Within rev-vdW-DF2, demicheleite-(Cl) (bismuth sulfochloride) is found to have a hole conductivity effective mass (directional harmonic mean) of 0.748 m_0.

AcThTe₆ in Amm2 was studied in r²SCAN+rVV10, where its imaginary dielectric function ε_2 (interband only) at 0.5 eV equals 27, its imaginary dielectric function ε_2 (interband only) at 0.75 eV equals 7.6, its imaginary dielectric function ε_2 (interband only) at 1 eV equals 7.5, its imaginary dielectric function ε_2 (interband only) at 1.25 eV equals 4.2, its imaginary dielectric function ε_2 (interband only) at 1.5 eV equals 3.3 and its imaginary dielectric function ε_2 (interband only) at 2 eV equals 3.4.

Within DFT-r2SCAN, Ni₄V₂Ge₅ in Ibam is found to have a formation energy per atom of -0.14 eV per atom.

Within r²SCAN+rVV10, ScOBr on MoSSe is found to have an areal binding energy of 12.3 meV/Å², an interlayer distance d of 3.56 angstrom and an interface dipole energy of -0.0594 eV.

amorphous Si64Ti25Al11 oxide was studied in r²SCAN+rVV10 (remark: a learned potential made the glass), where its ε_∞ equals 2.63 and its static dielectric constant equals 5.79.

Within DFT-PBEsol, CoNi₃In₁₂ in Amm2 (remark: doubtful: the average over energy may be far from the value at the Fermi level itself, and can even change the other way) is found to have a D(E) averaged from about 0.4 eV below to about 0.4 eV above E_F of 0.481 states/eV per atom.

Ba₂Fe₂AlF₁₁ in P3₂ was studied in r²SCAN+U, where its number of electrons in occupied 2p states per F atom equals 5.7 and its fluorine 2p band centre (filled states only, valence band top at zero) equals -5.00 eV.

Within r²SCAN+SOC, a neutral Zn-on-Sn antisite in BaSrZn₂SiSn in P3m1 (pure-element reservoirs, 24-atom supercell) (remark: doubtful: it includes the strain energy of another functional's geometry) is found to have an E_form of 1.41 eV.